{"formula": "Li6PoO6", "sg": "R-3m, no. 166", "xc": "DFT (r2SCAN)", "average net Bader charge per Li atom [e]": 0.89, "average net Bader charge per Po atom [e]": 2.98, "average net Bader charge per O atom [e]": -1.39}
{"formula": "SrCaNiGa", "sg": "R3m", "xc": "r²SCAN+rVV10", "average net Bader charge per Sr atom [e]": 1.06, "average net Bader charge per Ca atom [e]": 0.91, "average net Bader charge per Ni atom [e]": -1.15, "average net Bader charge per Ga atom [e]": -0.82}
{"formula": "CaPdAs (calcium palladium arsenide)", "sg": "Pnma, no. 62", "xc": "DFT (r2SCAN)", "average net Bader charge per Ca atom [e]": 1.45, "average net Bader charge per Pd atom [e]": -0.59, "average net Bader charge per As atom [e]": -0.86}
{"formula": "iron oxyfluoride", "sg": "Pmn2_1, no. 31", "xc": "r²SCAN+U", "average net Bader charge per Fe atom [e]": 1.99, "average net Bader charge per O atom [e]": -1.19, "average net Bader charge per F atom [e]": -0.79}
{"formula": "intermetallic Sc3Ag2In", "sg": "P4/mmm, no. 123", "xc": "DFT (r2SCAN)", "average net Bader charge per Sc atom [e]": 1.49, "average net Bader charge per Ag atom [e]": -1.56, "average net Bader charge per In atom [e]": -1.35}
{"formula": "intermetallic BaSr2Ca", "sg": "Pmm2, no. 25", "xc": "DFT (r2SCAN)", "average net Bader charge per Ba atom [e]": 0.49, "average net Bader charge per Sr atom [e]": 0.25, "average net Bader charge per Ca atom [e]": -0.99}
{"formula": "Sr2Ru2Ga2C (strontium ruthenium gallium carbide)", "sg": "C2/m, no. 12", "xc": "DFT (r2SCAN)", "average net Bader charge per Sr atom [e]": 1.40, "average net Bader charge per Ru atom [e]": -0.54, "average net Bader charge per Ga atom [e]": -0.37, "average net Bader charge per C atom [e]": -0.98}
{"formula": "intermetallic CrRhPt2", "sg": "I-4m2, no. 119", "xc": "DFT (r2SCAN)", "average net Bader charge per Cr atom [e]": 1.12, "average net Bader charge per Rh atom [e]": -0.09, "average net Bader charge per Pt atom [e]": -0.51}
{"formula": "Li2MnO2F", "sg": "P-1", "xc": "r²SCAN+U", "average net Bader charge per Li atom [e]": 0.91, "average net Bader charge per Mn atom [e]": 1.77, "average net Bader charge per O atom [e]": -1.34, "average net Bader charge per F atom [e]": -0.92}
{"formula": "LiIn3F6 (lithium indium fluoride)", "sg": "Fm-3m, no. 225", "xc": "DFT (r2SCAN)", "average net Bader charge per Li atom [e]": 0.93, "average net Bader charge per In atom [e]": 1.35, "average net Bader charge per F atom [e]": -0.83}
{"formula": "NbMn2Pt9", "sg": "P4/mmm", "xc": "DFT (r2SCAN)", "average net Bader charge per Nb atom [e]": 1.75, "average net Bader charge per Mn atom [e]": 1.11, "average net Bader charge per Pt atom [e]": -0.44}
{"formula": "Fe6Ge2C", "sg": "P4/mmm", "xc": "DFT (r2SCAN)", "average net Bader charge per Fe atom [e]": 0.36, "average net Bader charge per Ge atom [e]": -0.39, "average net Bader charge per C atom [e]": -1.41}
{"formula": "NaAlUO5 (sodium aluminum uranium oxide)", "sg": "C2/c, no. 15", "xc": "DFT (r2SCAN)", "average net Bader charge per Na atom [e]": 0.90, "average net Bader charge per Al atom [e]": 2.56, "average net Bader charge per U atom [e]": 3.07, "average net Bader charge per O atom [e]": -1.31}
{"formula": "Zr2ZnAl", "sg": "I4/mmm", "xc": "DFT (r2SCAN)", "average net Bader charge per Zr atom [e]": 0.89, "average net Bader charge per Zn atom [e]": -0.97, "average net Bader charge per Al atom [e]": -0.81}
{"formula": "CaYAgGe (calcium yttrium silver germanide)", "sg": "F-43m, no. 216", "xc": "DFT (r2SCAN)", "average net Bader charge per Ca atom [e]": 1.33, "average net Bader charge per Y atom [e]": 1.60, "average net Bader charge per Ag atom [e]": -1.17, "average net Bader charge per Ge atom [e]": -1.76}
{"formula": "Y4GaAsSe2", "sg": "P2/m, no. 10", "xc": "DFT (r2SCAN)", "average net Bader charge per Y atom [e]": 1.74, "average net Bader charge per Ga atom [e]": -2.01, "average net Bader charge per As atom [e]": -1.92, "average net Bader charge per Se atom [e]": -1.51}